Computed values

formula & space group & case & functional & remark & result \\
\hline
CuScAs2 & P4/nmm & - & r2SCAN meta-GGA & metallic, and in good metals electrons carry most of the heat & ratio of bulk modulus to shear modulus 1.96; longitudinal wave speed c$_{L}$ 5.21 km s⁻¹; transverse sound velocity 2.87 km s⁻¹; mean sound speed 3.20 km s⁻¹; Debye temperature θ$_{D}$ 371 K; lower limit of lattice thermal conductivity 0.93 W m⁻¹ K⁻¹ \\
interface between Cr (110) and B-ended ZrB$_{2}$ (0001) & - & - & r2SCAN+rVV10 & - & ideal work of separation (W$_{sep}$) 5.70 J m⁻²; work of adhesion W$_{ad}$ (at most 2γ_metal) 5.70 J m⁻²; interfacial distance 1.80 Å \\
TbPO4 & I41/amd & Zr on Tb's site & HSE06 hybrid DFT & 4f levels left out & transition level ε(+/0) measured from the VBM 5.01 eV; transition level ε(+/0) measured down from the CBM 2.87 eV; transition level ε(0/-) measured from the VBM 7.14 eV; transition level ε(0/-) measured down from the CBM 0.74 eV \\
orthorhombic Ba$_{5}$Ge$_{2}$Br$_{2}$ & Cmce, no. 64 & - & r2SCAN+rVV10 & - & hull distance 46 meV per atom; cohesion energy 3.73 eV/atom; ρ$_{calc}$ 4.68 g/cm³ \\
triclinic perovskite bismuth nickelate & - & temperature: 300 & r2SCAN+U & - & relative weight of four-phonon processes in the scattering of heat-conducting phonons at 300 K (r2SCAN+U Boltzmann transport) 5.2 %; mean free path at which the normalized cumulative κ$_{ph}$ reaches 0.5 at 300 K in r²SCAN+U BTE calculations 43.9 nm \\
rhombohedral SnGeO$_{3}$ & R$\bar{3}$, no. 148 & - & r2SCAN+rVV10 & - & ΔE$_{f}$ -1.72 eV/atom \\
rock-salt cadmium oxide & - & -2% isotropic strain within the (001) plane & PET-OMat-S (machine-learned potential) & - & E$_{strained}$ − E$_{unstrained}$ 6.327 meV per atom; average in-plane stress (σ$_{xx}$ + σ$_{yy}$)/2 (tensile > 0) -3.890 GPa \\
HfNbF6 & P4/mmm & P4/mmm order with 33% unlike pairs & OFR2 & - & mean atomic volume 17.3 A^3/atom \\
LaAsTe (001) on top of SrHfO$_{3}$ (101) & - & - & r2SCAN+rVV10 with HSE06 band edges & - & valence-band edge of LaAsTe above that of SrHfO$_{3}$ 4.21 eV; conduction-band edge of LaAsTe above that of SrHfO$_{3}$ -1.08 eV \\
orthorhombic IrNbGe & Pnma, no. 62 & - & HSE06 hybrid DFT & - & calculated band gap E$_{g}$ 0.00 eV \\
tetragonal Ag$_{2}$NaLiI$_{4}$ & I$\bar{4}$2m, no. 121 & - & GGA-PBEsol & - & mean atomic volume 35.2 A^3/atom \\
BaTe$_{2}$ (112)/HgCdTe$_{2}$ (001) [zincblende (100)] & - & - & r2SCAN+rVV10 & - & separation work 0.45 J m⁻²; minimum interfacial distance 2.86 Å; dipole potential step across the interface -0.58 eV \\
triclinic Pb$_{2}$HF$_{10}$P & P$\bar{1}$, no. 2 & - & r2SCAN+rVV10 & - & d$_{NN}$(H–F) 1.14 Å; d$_{NN}$(P–F) 1.61 Å; d$_{NN}$(Pb–F) 2.33 Å \\
Cu (111)/Ni$_{3}$Sn$_{4}$ (20$\bar{1}$), lattice match 3 & - & - & r2SCAN+rVV10 & - & separation work 2.60 J m⁻²; minimum interfacial distance 2.41 Å; Φ(Cu) − Φ(Ni$_{3}$Sn$_{4}$) 0.485 eV \\
orthorhombic Li$_{4}$Cs$_{2}$SbAs & Pmm2, no. 25 & - & r2SCAN+rVV10 & - & hull distance 24 meV per atom; cohesion energy 2.44 eV/atom; ρ$_{calc}$ 3.53 g/cm³; spin-orbit-corrected formation energy per atom -0.705 eV/atom \\
In3AlSb4 & P-43m & - & r2SCAN and r2SCAN+rVV10 & - & static ε$_{r}$ 15.2 \\
tetragonal PtZn$_{2}$O$_{4}$ & P4$_{3}$22, no. 95 & free holes & r2SCAN + SOC & The holes are so heavy that they may hop rather than move in bands, which the calculation assumes & thermopower at 600 K for a doping level of 1e+18 cm⁻³ 774 μV K⁻¹; thermopower at 600 K for a doping level of 1e+19 cm⁻³ 576 μV K⁻¹; thermopower at 600 K for a doping level of 1e+20 cm⁻³ 379 μV K⁻¹; thermopower at 600 K for a doping level of 1e+21 cm⁻³ 189 μV K⁻¹ \\
orthorhombic Ga$_{3}$V$_{4}$Ta & Immm, no. 71 & - & r2SCAN meta-GGA & - & calculated band gap in the presence of spin-orbit coupling 0.00 eV \\
monoclinic MnZnLa$_{2}$O$_{6}$ & - & - & r2SCAN+U and HSE06 & - & static ε$_{r}$ 25.6 \\
Te-Se-Ge-Sb glass (17 at.% Se, 6 at.% Ge and 6 at.% Sb, balance Te) & - & - & r2SCAN+rVV10 & a learned potential made the glass & volumetric mass density 5.456 g/cm³; Young's modulus E 17.457 GPa; average coordination number 2.370; average bond length 2.732 Å; per-atom formation energy 0.050 eV/atom \\
lanthanum aluminum hafnium oxide glass (Al/(La+Al+Hf) = 0.28, Hf/(La+Al+Hf) = 0.25) & - & - & r2SCAN+rVV10 & a learned potential made the glass; this method failed its lab check; its conductivities tend to be low & thermal conductivity at 300 K from Allen-Feldman theory 0.729 W m⁻¹ K⁻¹; thermal diffusivity a (T = 300 K) 0.329 mm²/s \\
monoclinic ZnMn$_{8}$Nb$_{3}$ & Cm, no. 8 & - & r2SCAN meta-GGA & metallic, and in good metals electrons carry most of the heat & ratio of bulk modulus to shear modulus 1.08; longitudinal wave speed c$_{L}$ 5.11 km s⁻¹; transverse sound velocity 3.29 km s⁻¹; mean sound speed 3.61 km s⁻¹; Debye temperature θ$_{D}$ 442 K; lower limit of lattice thermal conductivity 1.1 W m⁻¹ K⁻¹ \\
CaCoSi & P4/nmm & neutral Ca vacancy, Ca-rich & r2SCAN+rVV10 & - & unrelaxed defect formation energy 2.67 eV; net moment change 0.0 μB \\
β-lithium aluminide & - & free holes & HSE06 + SOC & - & thermopower at 300 K for a doping level of 1e+18 cm⁻³ -15 μV K⁻¹; thermopower at 300 K for a doping level of 1e+19 cm⁻³ -15 μV K⁻¹; thermopower at 300 K for a doping level of 1e+20 cm⁻³ -12 μV K⁻¹; thermopower at 300 K for a doping level of 1e+21 cm⁻³ 18 μV K⁻¹ \\
As$_{2}$S$_{1.875}$Se$_{1.125}$ & P2$_{1}$/c, no. 14 & randomly mixed alloy & HSE06 hybrid DFT & - & calculated band gap in the presence of spin-orbit coupling 2.36 eV; calculated E$_{g}$ (direct) 2.69 eV; calculated band gap bowing parameter 0.35 eV \\
monoclinic C$_{6}$H$_{8}$O$_{2}$ & C2/c, no. 15 & under 2 GPa pressure & rVV10 & - & lowest zone-centre optic mode frequency (negative when imaginary) 52.88 1/cm \\
hexagonal Ni$_{4}$GdB & P6/mmm, no. 191 & - & r2SCAN meta-GGA & - & d(log moment)/d(log volume) 0.15; bulk modulus (K) 170 GPa \\
trigonal Cd$_{2}$CaAs$_{2}$ & P$\bar{3}$m1, no. 164 & - & HSEsol & - & calculated E$_{g}$^dir 0.886 eV \\
hexagonal Ru$_{2}$NiBa$_{3}$O$_{9}$(10$\bar{1}$0) slab & P6$_{3}$/mmc, no. 194 & terminated by a half-occupied layer of Ba$_{2}$Ni$_{2}$, with O beneath, from the bulk band edges & r2SCAN+U & - & E$_{vac}$ − E$_{CBM}$ 2.79 eV \\
CoNiCu & P3m1 & - & EAM (force field) & - & mean atomic volume 11.3 A^3/atom \\
cubic PtPdNi$_{4}$ & F$\bar{4}$3m, no. 216 & - & r2SCAN meta-GGA & - & N(E$_{F}$) with SOC 1.40 per eV per atom \\
D022 vanadium trialuminide & - & - & GGA-PBEsol & - & DOS near E$_{F}$ (about ±0.2 eV) 0.253 states/eV per atom; mean Fermi speed 2.080 10⁵ m/s \\